Simulation summary

M-type LuTaO4 (C2/c) was studied in SevenNet-0 (machine-learned potential), where its volume of the conventional unit cell (24 atoms) equals 288.2 Å³.
Within EAM (force field), Au4Ti (I4/m) is found to have a volume of the conventional unit cell (10 atoms) of 174.2 Å³ and a volume per atom of 17.42 Å³.
CsInO2 (R3m) was studied in GGA-PBEsol, where its volume of the conventional unit cell (hexagonal axes) equals 201.9 Å³ and its number of formula units Z equals 3.
Sr2Si3O8 (P-1) was studied in HSE, where its volume of the conventional unit cell (Z = 4) equals 983.3 Å³.
Within r²SCAN+U, olivine-type AsLiMnO4 is found to have a volume of the conventional unit cell of 325.4 Å³, a number of formula units Z of 4 and a volume per atom of 11.62 Å³.
Within r²SCAN, Ge2Sn3 (R3m) is found to have a volume of the conventional unit cell (hexagonal axes) of 904.2 Å³, a number of formula units Z of 6 and a volume per atom of 30.14 Å³.
OS3Si (P1) was studied in r²SCAN+rVV10, where its volume of the conventional unit cell (Z = 4) equals 478.6 Å³.
Within HSE, FOY (P63/mmc) is found to have a volume of the conventional unit cell (Z = 4) of 164.2 Å³.
Within r²SCAN+rVV10, Rb2Na3InO4 (Pnnm) is found to have a volume of the conventional unit cell (40 atoms) of 686.4 Å³.
GeW2O8 (P2/c) was studied in HSE, where its volume of the conventional unit cell equals 246.0 Å³, its number of formula units Z equals 2 and its volume per atom equals 11.18 Å³.
Within r²SCAN, Au3BiLa (Cmcm) is found to have a volume of the conventional unit cell of 487.8 Å³, a number of formula units Z of 4 and a volume per atom of 24.39 Å³.
Within r²SCAN, Ba2IrO6Sr (Fm-3m) is found to have a volume of the conventional unit cell (Z = 4) of 628.8 Å³ and a volume per atom of 15.72 Å³.